Computed values

Fe<sub>5</sub>Ir<sub>4</sub> [I4/mmm, tetragonal]; r2SCAN, with independent particles; film's extinction coefficient k at 193 nm: 1.94; film's refractive index n at 193 nm: 1.18; thickness for an optical density of 3 at 193 nm: 57 nm
Cr<sub>2</sub>Te<sub>3</sub> (chromium(III) telluride) [P-31c, trigonal]; r²SCAN; absorption of a small sphere in water (400 to 700 nm): 14 μm²/μm³; absorption of a small sphere in water (700 to 1350 nm): 7.1 μm²/μm³
Na3AsS3 [P213]; r²SCAN; energy above hull: 0.0 meV/atom; cohesive energy: 3.16 eV/atom; density: 2.57 g/cm³; vs experimental value: density = 2.47 g/cm³
Ca<sub>3</sub>V<sub>5</sub>O<sub>12</sub> [C2/c, monoclinic]; r2SCAN+U; bulk modulus: 134 GPa
Ho<sub>6</sub>Ga<sub>2</sub>Al [Immm, orthorhombic]; r²SCAN; volume: 26 Å³/atom
Sr<sub>2</sub>NiRh [Amm2, orthorhombic], (001) surface; r²SCAN; surface energy: 0.4 J/m2
Sr<sub>2</sub>CoIrO<sub>6</sub> [P-1, triclinic]; r2SCAN+U; volume: 12 Å³/atom
CH<sub>5</sub>ClNO<sub>3</sub>PZn [P2<sub>1</sub>/c, monoclinic]; r2SCAN+rVV10; vibrational free energy (50 K): 180 meV/atom; vibrational free energy (100 K): 179 meV/atom; vibrational free energy (200 K): 171 meV/atom; vibrational free energy (298 K): 159 meV/atom; vibrational free energy (600 K): 96 meV/atom; vibrational free energy (1000 K): -27 meV/atom
cubic antiperovskite Ba<sub>3</sub>SnO, (111) surface, O termination above Ba<sub>3</sub>Sn and, on the other side, Ba<sub>3</sub>Sn termination above O; r2SCAN+rVV10; mean surface energy: 0.89 J/m²; mean tensile surface stress averaged over directions: 0.1 N/m
BiSiSe<sub>3</sub> [R-3, rhombohedral], Sb dopant on a Se site, at the allowed chemical potentials that minimize its formation energy; r2SCAN+rVV10 with HSE06 band edges (remark: further charges may be stable); formation energy with Fermi level at valence band top (charge +1): 0.92 eV; formation energy with Fermi level at valence band top (charge -1): 1.01 eV
La<sub>6</sub>IrO<sub>12</sub> [R-3, rhombohedral]; SevenNet-l3i5+D3(BJ) (machine-learned potential) (remark: without LO-TO splitting); top optical phonon: 593 cm-1
KPt2S3 [R-3m], at 300 K; r²SCAN; median speed (heat carriers along the best direction): 1.8 km/s; median lifetime (heat carriers along the best direction): 17 ps